DFT results

DFT-r2SCAN predicts that the 237Np Mössbauer spectrum of monoclinic NpNiRbS4 (space group P2_1/m, #11) has a Np Mössbauer shift δ (w.r.t. NpAl2) of 0.00 mm/s.